{"compound": "Y2PdZn3", "space_group": "Pmm2", "method": "DFT (r2SCAN)", "field gradient Vzz (Pd) [×10²¹ V/m²]": 11.7, "field gradient's asymmetry (Pd)": 0.31, "quadrupole coupling size (Pd) [MHz]": 187, "highest NQR line (Pd) [MHz]": 55.2}
{"compound": "BN", "space_group": "P63/mmc", "system": "Co migration by the interstitial mechanism, hexagonal, charge 0, unpaired electrons: 1", "method": "hybrid DFT (HSE06)", "migration barrier (within the (0 0 1) plane) [eV]": 0.04}
{"compound": "V3Ni4As4", "space_group": "Pm, #6", "method": "DFT (r2SCAN)", "net magnetic moment [μB per atom]": 0.14}
{"compound": "Y3Ge2", "space_group": "R-3m, #166", "method": "r²SCAN+rVV10", "formation energy [eV per atom]": -0.64}
{"compound": "ZrNiSi", "space_group": "P21/m, #11", "method": "DFT (r2SCAN)", "colour CIELAB (L*)": 76, "colour CIELAB (a*)": 1, "colour CIELAB (b*)": 2, "colour CIELAB (C*)": 2}
{"compound": "YScAu4", "space_group": "P4/mmm", "method": "PBEsol with spin–orbit coupling", "resistivity rise at 300 K [% per K]": 0.35, "resistivity at 77 K [μΩ cm]": 2.5, "resistivity of 8nm wire along best of three axes at 300 K [μΩ cm]": 27, "current weighted mean free path at 300 K [nm]": 14, "Drude lifetime at 300 K [fs]": 21, "electronic thermal conductivity by Wiedemann Franz at 300 K [W/(m K)]": 57}
{"compound": "GeIrTe4", "space_group": "C2/m, #12", "method": "r²SCAN+rVV10", "exfoliation energy [meV/Å²]": 30.3, "exfoliation energy [meV/atom]": 141, "exfoliation energy without relaxing the layer [meV/Å²]": 40.6, "exfoliation energy from a better stacking [meV/Å²]": 31.1, "layer states at Fermi level [per eV per atom]": 0.33}
{"compound": "Ba3AlBi3", "space_group": "Cmce", "method": "r²SCAN+rVV10", "energy above hull [meV/atom]": 0.0, "cohesive energy [eV/atom]": 3.56, "density [g/cm³]": 6.27, "formation energy with spin-orbit coupling [eV/atom]": -0.966}
{"compound": "Sc2PTe", "space_group": "R-3m, #166", "method": "DFT (r2SCAN)", "resistivity times mean free path along worst axis [×10⁻¹⁶ Ω m²]": 52.5}
{"compound": "NbCoPt6", "space_group": "C2/m, #12", "method": "DFT (r2SCAN)", "sizes of spin moments (with spin-orbit coupling, Co) [μB]": 2.24, "net spin moment (with spin-orbit coupling) [μB per formula unit]": 2.47}
{"compound": "CaGa2S4 (calcium thiogallate)", "space_group": "Cccm, #66", "system": "at 600 K", "method": "DFT (r2SCAN)", "lattice thermal conductivity [W/(m K)]": 1.6, "isotopically pure lattice thermal conductivity [W/(m K)]": 1.6, "lattice thermal conductivity in 100 nm grains [W/(m K)]": 1.3, "lattice thermal diffusivity [mm²/s]": 0.86, "isochoric heat capacity [MJ/(m³ K)]": 1.82, "heat capacity weighted anharmonic linewidth percent of frequency": 5.3}
{"compound": "Pd2SbTe", "space_group": "P-6m2, #187", "method": "DFT (r2SCAN)", "states at the Fermi level per eV per atom of its element (Pd 4d)": 0.33, "states at the Fermi level per eV per atom of its element (Sb 5s)": 0.13, "states at the Fermi level per eV per atom of its element (Sb 5p)": 0.45, "states at the Fermi level per eV per atom of its element (Te 5s)": 0.046, "states at the Fermi level per eV per atom of its element (Te 5p)": 0.55}